{"formula": "C7H3F3O2", "sg": "P21/c", "xc": "HSE06", "computed minimum direct band gap [eV]": 4.52, "computed band gap with SOC [eV]": 4.47}
{"formula": "rhombohedral intermetallic Ti₁₃Co₈Al₉", "sg": "R3m", "xc": "r2SCAN", "free-carrier plasma frequency [eV]": 0.75, "root-mean-square Fermi velocity [×10⁵ m/s]": 0.91, "λ × ρ0 [×10⁻¹⁶ Ω m²]": 86.5, "minimum plasma frequency [eV]": 0.74, "ωp,max [eV]": 0.77, "best-axis ρλ [×10⁻¹⁶ Ω m²]": 80.4}
{"formula": "monoclinic C₄H₈Cl₂NpO₃", "sg": "C2/c", "xc": "r2SCAN+rVV10", "RMS atomic displacement (Np, a axis, 298 K) [Å]": 0.137, "RMS atomic displacement (Np, b axis, 298 K) [Å]": 0.135, "298 K rms displacement ⟨u_c²⟩^(1/2) of neptunium atoms [Å]": 0.109, "RMS atomic displacement (H, a axis, 298 K) [Å]": 0.251, "RMS atomic displacement (H, b axis, 298 K) [Å]": 0.232, "298 K rms displacement ⟨u_c²⟩^(1/2) of hydrogen atoms [Å]": 0.297}
{"formula": "hexagonal CaRh₃ZnSi (calcium rhodium zinc silicide)", "sg": "P6̄m2", "xc": "r2SCAN", "bulk modulus B0 [GPa]": 144}
{"formula": "orthorhombic intermetallic CaLa₅Ag₆", "sg": "Cmmm", "xc": "r2SCAN", "Bader partial charge averaged over Ca sites [e]": 1.33, "Bader partial charge averaged over La sites [e]": 1.32, "Bader partial charge averaged over Ag sites [e]": -1.32}
{"formula": "trigonal MgZnSe₂ (magnesium zinc selenide)", "sg": "P3m1", "xc": "PBEsol+D3", "stiffness matrix element C13 [GPa]": 47.82, "stiffness matrix element C33 [GPa]": 99.81, "stiffness matrix element C44 [GPa]": 12.27, "νH": 0.391, "aggregate compressional wave velocity VP [km/s]": 4.375, "isotropic aggregate VS [km/s]": 1.853}
{"formula": "tetragonal intermetallic Mn₂Pd₃ (107) surface", "sg": "I4/mmm", "xc": "r2SCAN", "surface energy [J/m^2]": 1.61}
{"formula": "rhombohedral intermetallic Y₄CuZn₂Ga", "sg": "R3̄m", "xc": "r2SCAN", "interband contribution to ε2 at 0.5 eV": 28, "interband contribution to ε2 at 0.75 eV": 12, "interband contribution to ε2 at 1 eV": 9.0, "interband contribution to ε2 at 1.25 eV": 14, "interband contribution to ε2 at 1.5 eV": 19, "interband contribution to ε2 at 2 eV": 17}
{"formula": "monoclinic Sr₂Cu(PO₄)₂", "sg": "C2/m", "case": "at 600 kelvin", "xc": "r2SCAN", "cubic force at classical thermal amplitudes (% of harmonic)": 20, "percentage contribution of four-phonon processes to the scattering of heat-carrying phonons": 26, "Wigner coherence term as a percentage of total κL": 26}
{"formula": "orthorhombic YAl₄N₅ (yttrium aluminum nitride)", "sg": "Pca2₁", "xc": "r2SCAN+rVV10", "magnetization M [Bohr magnetons per atom]": 0.00}
{"formula": "tetragonal intermetallic RuCo₂CuAl₄", "sg": "I4/mmm", "case": "ε_biax = +1.5% in the (001) plane", "xc": "MS-PBEl", "mean density of states in a window of roughly ±0.2 eV centred on EF [states/eV per atom]": 0.392}
{"formula": "triclinic La₃Mo₄O₁₆F", "sg": "P1̄", "case": "V(La), 2i, frac. coords. 0.11 0.16 0.24, growth conditions minimizing the defect's E_form", "xc": "r2SCAN with HSE06 band edges", "formation energy at the VBM for charge state +2 [eV]": 1.82, "formation energy at the VBM for charge state +1 [eV]": 2.98, "formation energy at the VBM for charge state 0 [eV]": 5.19, "formation energy at the VBM for charge state -1 [eV]": 7.19, "formation energy at the VBM for charge state -3 [eV]": 11.08}